First-principles data

ErAlGe (Cmcm) by r2SCAN meta-GGA => volume of the unit cell 236.0 Å³, number of formula units Z 4, volume per atom 19.67 Å³
Pt8Ni2ZnHg (I4/mmm) by vdW-DF2 => volume of the conventional unit cell 402.9 Å³, number of formula units Z 2, volume per atom 16.79 Å³
PdAu2AgIn (P3m1) by r²SCAN+rVV10 => conventional cell volume 96.19 Å³, number of formula units Z 1
cubic CsO4Cl by DFT (PBE) => conventional cell volume 528.2 Å³, number of atoms in the cell 24
Sc2O2Se (I-4m2) by SevenNet-0 (machine-learned potential) => conventional cell volume 166.4 Å³, number of atoms in the cell 10
delta-Y2S3 by DFT (PBEsol) => unit cell volume (Z = 6) 690.9 Å³
L10 CoPt by PET-OMat-S (machine-learned potential) => cell volume V 26.89 Å³, number of atoms in the cell 2, volume per atom 13.44 Å³
Re3Si (Fm-3m) by MACE-MPA-0 (machine-learned potential) => unit cell volume 227.7 Å³, number of formula units Z 4